Computed values

Q: What does r2SCAN+rVV10 give for rhombohedral As1 Ba8 Bi3 Br4 (R-3m)?
A: The 5p orbital population per Ba atom (occupied states) is 6.0, the centroid of the occupied Ba 5p PDOS (E_VBM = 0) is -13.48 eV, the 6s orbital population per Bi atom (occupied states) is 1.8, the centroid of the occupied Bi 6s PDOS (E_VBM = 0) is -9.07 eV, the 6p orbital population per Bi atom (occupied states) is 5.0 and the centroid of the occupied Bi 6p PDOS (E_VBM = 0) is -0.56 eV.

Task: estimate the r2SCAN+rVV10 result for Tl2YGaCl6 (R-3).
Answer: 4p orbital population per Ga atom (occupied states) 0.8, 3p orbital population per Cl atom (occupied states) 5.4 and centroid of the occupied Cl 3p PDOS (E_VBM = 0) -2.38 eV